First-principles data

monoclinic ordered Sn0.5Ge0.25Si0.25 (space group C2/c)
functional: DFT (r2SCAN)
magnetization M: 0.00 μB per atom